Computed values

formula & symmetry & system & theory & result \\
\hline
Sn3Ge5 & #156 & In at the Sn position (site 2 of 6), with 5.56% indium & GGA-PBE & calculated ε(lowest unoccupied) − ε(highest occupied) 0.000 eV \\
BiZnO2I & P4mm & - & HSE06 hybrid DFT & calculated bandgap 2.79 eV \\
Cs2GeH6 & #225 & - & DFT-LDA & frequency of the lowest Γ-point optical mode (negative values denote imaginary frequencies) 74.27 1/cm \\
LiAgBr2 & #141 & - & r2SCAN meta-GGA & ion-clamped dielectric constant (r²SCAN) 4.22 \\